Compound, Symmetry, Functional, Result
Ba2PbNpO6, C2/m, r2SCAN shifted to the HSE06 gap, refractive index at long wavelengths 2.25; electronic permittivity 5.05; refractive index at 589 nm 2.37; birefringence at long wavelengths 0.025; birefringence at 589 nm 0.027; Abbe number 12
C9H10ClNO, P-1, r2SCAN+rVV10 shifted to the HSE06 gap, refractive index at long wavelengths 1.84; electronic permittivity 3.38; refractive index at 589 nm 1.94; birefringence at long wavelengths 0.529; birefringence at 589 nm 0.662; Abbe number 6.8
ordered K0.5Li0.5NH2, Pnma, r2SCAN+rVV10 shifted to the HSE06 gap, refractive index at long wavelengths 1.64; electronic permittivity 2.68; refractive index at 589 nm 1.66; birefringence at long wavelengths 0.018; birefringence at 589 nm 0.021; Abbe number 40
Mg3Hf2ZrN6, C2/m, r2SCAN shifted to the HSE06 gap, refractive index at long wavelengths 2.62; electronic permittivity 6.89; refractive index at 589 nm 2.79; birefringence at long wavelengths 0.205; birefringence at 589 nm 0.242; onset of direct absorption at 1 per μm 3.30 eV